Simulation summary

At the r2SCAN+rVV10 level, CaZnSi in P63/mmc shows a net magnetic moment of 0.00 μB/formula unit. At the r2SCAN meta-GGA level, ZnGaON in P3m1 shows a total magnetic moment per formula unit of 0.00 μB. According to AM05, hexagonal Mo-Co-Ag compound Mo₂Co₃Ag in P6̄m2 (remark: another spin order may be lower) has a magnetic moment per formula unit of 2.03 μB. At the r2SCAN meta-GGA level, Li6NbTe4I3 in R3 shows a total magnetic moment per formula unit of 0.00 μB. At the r2SCAN meta-GGA level, RbNiFeF6 in F-43m shows a magnetic moment per formula unit of 3.00 μB. According to r2SCAN meta-GGA, trigonal yttrium copper antimonide (Y₃CuSb₃) in P3m1 has a total spin moment of 0.00 μB/formula unit. According to MS-B86bl, cubic strontium zirconium manganese oxide (Sr₂ZrMnO₆) in Fm3̄m (remark: not the ground state) has a magnetic moment per formula unit of 3.0 μB. According to r2SCAN meta-GGA, orthorhombic Zr₁₂Sn₂TaMoO₃₂ in Fmm2 (remark: the magnetic order is undecided) has a magnetic moment per formula unit of 3.00 μB. According to r2SCAN+D4, rhombohedral Ge₃As₂Te₃ in R3m has a magnetic moment of 0.00 μB per formula unit. According to HSEsol, rhombohedral rubidium sodium arsenide (Rb₂NaAs₇) in R3 has a total magnetic moment of 0.00 μB/formula unit. According to r2SCAN meta-GGA, orthorhombic Hf-Ti-Fe compound Hf₂TiFe in Imm2 has a net moment per formula unit of 0.00 μB. At the r2SCAN+rVV10 level, tetragonal palladium thallium hydride (PdTl₂H₄) in I4/mmm shows a total magnetic moment per formula unit of 0.00 μB. At the r2SCAN meta-GGA level, orthorhombic thorium hafnium antimonide (ThHf₂Sb) in Cmcm shows a magnetic moment of 0.00 μB per formula unit. At the DFT (PBEsol) level, hexagonal calcium ruthenium tin germanide (CaRu₃SnGe) in P6̄m2 (remark: another spin order may be lower) shows a total spin moment of 0.99 μB per formula unit. At the vdW-DF3-opt2 level, orthorhombic Y-124 in Cmmm shows a magnetic moment per formula unit of 0.00 μB. According to r2SCAN meta-GGA, trigonal molybdenum manganese gallium carbide (Mo₃MnGa₂C₂) in P3m1 has a net magnetic moment of 2.29 μB per formula unit.